Calculated properties

rhombohedral Ni2InSbO6 (R3, No. 146), 300 K / r2SCAN+U / lattice thermal conductivity κL: 13 W/m-K / lattice thermal conductivity κ_pure of isotopically pure material: 13 W/m-K / phonon thermal conductivity for a grain size of 100 nm: 6.6 W/m-K / lattice contribution to the thermal diffusivity: 4.7 mm²/s / CV per unit volume: 2.86 MJ/(m³ K) / anharmonic phonon line width in % of frequency (heat-capacity-weighted average): 1.3
trigonal BiMgIO6 (P312, No. 149), 300 K / DFT-r2SCAN / lattice thermal conductivity κL: 4.9 W/m-K / lattice thermal conductivity κ_pure of isotopically pure material: 4.9 W/m-K / phonon thermal conductivity for a grain size of 100 nm: 3.5 W/m-K / lattice contribution to the thermal diffusivity: 2.0 mm²/s / CV per unit volume: 2.40 MJ/(m³ K) / anharmonic phonon line width in % of frequency (heat-capacity-weighted average): 1.5
tetragonal Hf3Ni4Sb2As2 (I-42m, No. 121), 300 K / DFT-r2SCAN / lattice thermal conductivity κL: 6.5 W/m-K / lattice thermal conductivity κ_pure of isotopically pure material: 6.6 W/m-K / phonon thermal conductivity for a grain size of 100 nm: 3.7 W/m-K / lattice contribution to the thermal diffusivity: 3.1 mm²/s / CV per unit volume: 2.11 MJ/(m³ K) / anharmonic phonon line width in % of frequency (heat-capacity-weighted average): 0.83
tetragonal SrLa2Ta2N6 (I4/mmm, No. 139), 300 K / DFT-r2SCAN / phononic part of the thermal conductivity for heat flow along the crystallographic a axis: 6.6 W/m-K / phonon thermal conductivity along b: 6.6 W/m-K / lattice part of the thermal conductivity along c: 2.4 W/m-K
trigonal SrSnIrO6 (P-31c, No. 163), 300 K / DFT-r2SCAN / lattice thermal conductivity κL: 5.5 W/m-K / lattice thermal conductivity κ_pure of isotopically pure material: 5.5 W/m-K / phonon thermal conductivity for a grain size of 100 nm: 3.8 W/m-K / lattice contribution to the thermal diffusivity: 2.5 mm²/s / CV per unit volume: 2.18 MJ/(m³ K) / anharmonic phonon line width in % of frequency (heat-capacity-weighted average): 1.4
LaCr4Se8 (R-3m), at 300 K / DFT-r2SCAN (remark: metallic, and in good metals electrons carry most of the heat; the lattice part leaves out scattering by electrons, so may be too high) / lattice thermal conductivity κL: 2.7 W/m-K / lattice thermal conductivity κ_pure of isotopically pure material: 2.7 W/m-K / phonon thermal conductivity for a grain size of 100 nm: 1.9 W/m-K / lattice contribution to the thermal diffusivity: 1.7 mm²/s / CV per unit volume: 1.60 MJ/(m³ K) / anharmonic phonon line width in % of frequency (heat-capacity-weighted average): 1.3
DyVO4 (I41/amd), at 600 K / DFT-r2SCAN / lattice thermal conductivity κL: 4.2 W/m-K / lattice thermal conductivity κ_pure of isotopically pure material: 4.2 W/m-K / phonon thermal conductivity for a grain size of 100 nm: 3.4 W/m-K / lattice contribution to the thermal diffusivity: 1.5 mm²/s / CV per unit volume: 2.84 MJ/(m³ K) / anharmonic phonon line width in % of frequency (heat-capacity-weighted average): 4.4
Ag2As2Se5 (C2/m), at 300 K / r2SCAN+rVV10 (remark: metallic, and in good metals electrons carry most of the heat; the lattice part leaves out scattering by electrons, so may be too high) / phonon thermal conductivity along b: 1.7 W/m-K
orthorhombic MgV2O5 (Cmcm, No. 63), 600 K / r2SCAN+U / phononic part of the thermal conductivity for heat flow along the crystallographic a axis: 3.8 W/m-K / phonon thermal conductivity along b: 2.5 W/m-K / lattice part of the thermal conductivity along c: 3.5 W/m-K
CaWO4 (I41/a), at 300 K / DFT-r2SCAN / phononic part of the thermal conductivity for heat flow along the crystallographic a axis: 2.9 W/m-K / phonon thermal conductivity along b: 2.9 W/m-K / lattice part of the thermal conductivity along c: 2.7 W/m-K; vs experiment: thermal conductivity = 4.6 W/(m K) (single crystal)
WMoS4 (P-6m2), at 600 K / r2SCAN+rVV10 / phononic part of the thermal conductivity for heat flow along the crystallographic a axis: 69 W/m-K / phonon thermal conductivity along b: 69 W/m-K / lattice part of the thermal conductivity along c: 0.84 W/m-K
rhombohedral lanthanum cobalt manganite, 300 K / r2SCAN+U / phononic part of the thermal conductivity for heat flow along the crystallographic a axis: 2.2 W/m-K / phonon thermal conductivity along b: 2.2 W/m-K / lattice part of the thermal conductivity along c: 2.6 W/m-K
tetragonal MgRuSbO6 (P4_2nm, No. 102), 300 K / DFT-r2SCAN / phononic part of the thermal conductivity for heat flow along the crystallographic a axis: 20 W/m-K / phonon thermal conductivity along b: 20 W/m-K / lattice part of the thermal conductivity along c: 25 W/m-K
columbite-type magnesium metavanadate (Pbcn, No. 60), 600 K / DFT-r2SCAN / lattice thermal conductivity κL: 3.1 W/m-K / lattice thermal conductivity κ_pure of isotopically pure material: 3.1 W/m-K / phonon thermal conductivity for a grain size of 100 nm: 2.8 W/m-K / lattice contribution to the thermal diffusivity: 0.82 mm²/s / CV per unit volume: 3.72 MJ/(m³ K) / anharmonic phonon line width in % of frequency (heat-capacity-weighted average): 4.8
molysite (FeCl3) (R-3), at 300 K / r2SCAN+U+rVV10 / phononic part of the thermal conductivity for heat flow along the crystallographic a axis: 4.6 W/m-K / phonon thermal conductivity along b: 4.6 W/m-K / lattice part of the thermal conductivity along c: 0.83 W/m-K
tetragonal Ta2FePtSn2 (I-42d, No. 122), 300 K / DFT-r2SCAN / phononic part of the thermal conductivity for heat flow along the crystallographic a axis: 11 W/m-K / phonon thermal conductivity along b: 11 W/m-K / lattice part of the thermal conductivity along c: 9.5 W/m-K
beta-sodium gallate, 600 K / DFT-r2SCAN / lattice thermal conductivity κL: 4.5 W/m-K / lattice thermal conductivity κ_pure of isotopically pure material: 4.5 W/m-K / phonon thermal conductivity for a grain size of 100 nm: 3.5 W/m-K / lattice contribution to the thermal diffusivity: 1.5 mm²/s / CV per unit volume: 2.94 MJ/(m³ K) / anharmonic phonon line width in % of frequency (heat-capacity-weighted average): 4.2
monoclinic ZnFe(PO4)2 (P2_1/m, No. 11), 300 K / r2SCAN+U (remark: metallic, and in good metals electrons carry most of the heat; the lattice part leaves out scattering by electrons, so may be too high) / lattice thermal conductivity κL: 3.0 W/m-K / lattice thermal conductivity κ_pure of isotopically pure material: 3.0 W/m-K / phonon thermal conductivity for a grain size of 100 nm: 2.2 W/m-K / lattice contribution to the thermal diffusivity: 1.2 mm²/s / CV per unit volume: 2.48 MJ/(m³ K) / anharmonic phonon line width in % of frequency (heat-capacity-weighted average): 2.8
trigonal nickel gallium sulfide (NiGa2S4) (P-3m1, No. 164), 600 K / r2SCAN+rVV10 / lattice thermal conductivity κL: 8.4 W/m-K / lattice thermal conductivity κ_pure of isotopically pure material: 8.5 W/m-K / phonon thermal conductivity for a grain size of 100 nm: 5.3 W/m-K / lattice contribution to the thermal diffusivity: 4.1 mm²/s / CV per unit volume: 2.07 MJ/(m³ K) / anharmonic phonon line width in % of frequency (heat-capacity-weighted average): 1.9
rhombohedral ScCr2VO6 (R3, No. 146), 300 K / r2SCAN+U / phononic part of the thermal conductivity for heat flow along the crystallographic a axis: 19 W/m-K / phonon thermal conductivity along b: 19 W/m-K / lattice part of the thermal conductivity along c: 19 W/m-K
monoclinic tristrontium tungstate (Sr3WO6) (P2_1/c, No. 14), 300 K / DFT-r2SCAN / lattice thermal conductivity κL: 1.7 W/m-K / lattice thermal conductivity κ_pure of isotopically pure material: 1.7 W/m-K / phonon thermal conductivity for a grain size of 100 nm: 1.5 W/m-K / lattice contribution to the thermal diffusivity: 0.73 mm²/s / CV per unit volume: 2.29 MJ/(m³ K) / anharmonic phonon line width in % of frequency (heat-capacity-weighted average): 5.0
MnTiGeO6 (P42nm), at 300 K / r2SCAN+U / lattice thermal conductivity κL: 18 W/m-K / lattice thermal conductivity κ_pure of isotopically pure material: 19 W/m-K / phonon thermal conductivity for a grain size of 100 nm: 11 W/m-K / lattice contribution to the thermal diffusivity: 6.0 mm²/s / CV per unit volume: 3.02 MJ/(m³ K) / anharmonic phonon line width in % of frequency (heat-capacity-weighted average): 1.4
monoclinic Na2SnTeO6 (P2_1/c, No. 14), 300 K / DFT-r2SCAN / lattice thermal conductivity κL: 6.3 W/m-K / lattice thermal conductivity κ_pure of isotopically pure material: 6.3 W/m-K / phonon thermal conductivity for a grain size of 100 nm: 4.6 W/m-K / lattice contribution to the thermal diffusivity: 2.2 mm²/s / CV per unit volume: 2.81 MJ/(m³ K) / anharmonic phonon line width in % of frequency (heat-capacity-weighted average): 1.8
rhombohedral ZnNiF6 (R-3, No. 148), 300 K / r2SCAN+U / lattice thermal conductivity κL: 6.5 W/m-K / lattice thermal conductivity κ_pure of isotopically pure material: 6.5 W/m-K / phonon thermal conductivity for a grain size of 100 nm: 4.7 W/m-K / lattice contribution to the thermal diffusivity: 2.2 mm²/s / CV per unit volume: 3.00 MJ/(m³ K) / anharmonic phonon line width in % of frequency (heat-capacity-weighted average): 2.6
rhombohedral HgCd4Se5 (R3m, No. 160), 300 K / r2SCAN+rVV10 / phononic part of the thermal conductivity for heat flow along the crystallographic a axis: 1.6 W/m-K / phonon thermal conductivity along b: 1.6 W/m-K / lattice part of the thermal conductivity along c: 0.93 W/m-K
Ca4MgTe5 (R-3m), at 300 K / r2SCAN+rVV10 / phononic part of the thermal conductivity for heat flow along the crystallographic a axis: 3.6 W/m-K / phonon thermal conductivity along b: 3.6 W/m-K / lattice part of the thermal conductivity along c: 4.3 W/m-K
orthorhombic NaCdVO4 (Cmcm, No. 63), 300 K / DFT-r2SCAN / phononic part of the thermal conductivity for heat flow along the crystallographic a axis: 2.4 W/m-K / phonon thermal conductivity along b: 2.1 W/m-K / lattice part of the thermal conductivity along c: 2.8 W/m-K
monoclinic CuMg2V2O8 (P2_1/c, No. 14), 600 K / DFT-r2SCAN / phononic part of the thermal conductivity for heat flow along the crystallographic a axis: 3.2 W/m-K / phonon thermal conductivity along b: 3.4 W/m-K / lattice part of the thermal conductivity along c: 3.1 W/m-K
orthorhombic Na2PdS2 (Cmc2_1, No. 36), 300 K / DFT-r2SCAN / lattice thermal conductivity κL: 2.5 W/m-K / lattice thermal conductivity κ_pure of isotopically pure material: 2.6 W/m-K / phonon thermal conductivity for a grain size of 100 nm: 2.1 W/m-K / lattice contribution to the thermal diffusivity: 1.3 mm²/s / CV per unit volume: 1.93 MJ/(m³ K) / anharmonic phonon line width in % of frequency (heat-capacity-weighted average): 3.4
Co2FeGa (Fm-3m), at 600 K / DFT-r2SCAN (remark: metallic, and in good metals electrons carry most of the heat; by PBEsol, their part is 120 W/(m K) at 300 K; the lattice part leaves out scattering by electrons, so may be too high) / lattice thermal conductivity κL: 14 W/m-K / lattice thermal conductivity κ_pure of isotopically pure material: 15 W/m-K / phonon thermal conductivity for a grain size of 100 nm: 12 W/m-K / lattice contribution to the thermal diffusivity: 4.1 mm²/s / CV per unit volume: 3.55 MJ/(m³ K) / anharmonic phonon line width in % of frequency (heat-capacity-weighted average): 0.96
monoclinic zinc metagermanate (ZnGeO3) (C2/c, No. 15), 300 K / DFT-r2SCAN / lattice thermal conductivity κL: 4.4 W/m-K / lattice thermal conductivity κ_pure of isotopically pure material: 4.4 W/m-K / phonon thermal conductivity for a grain size of 100 nm: 3.1 W/m-K / lattice contribution to the thermal diffusivity: 1.6 mm²/s / CV per unit volume: 2.77 MJ/(m³ K) / anharmonic phonon line width in % of frequency (heat-capacity-weighted average): 2.7
monoclinic Cr(PO4)F (C2/c, No. 15), 600 K / r2SCAN+U / lattice thermal conductivity κL: 3.7 W/m-K / lattice thermal conductivity κ_pure of isotopically pure material: 3.7 W/m-K / phonon thermal conductivity for a grain size of 100 nm: 3.2 W/m-K / lattice contribution to the thermal diffusivity: 1.2 mm²/s / CV per unit volume: 3.12 MJ/(m³ K) / anharmonic phonon line width in % of frequency (heat-capacity-weighted average): 3.6